Calculated properties

| compound | space group | theory | shortest distance between two atoms [Å] |
|---|---|---|---|
| Ti8N3O2 | C2/m, monoclinic | GGA-PBEsol | 2.052 |
| Sc5Fe | C2/m, monoclinic | r²SCAN | 2.626 |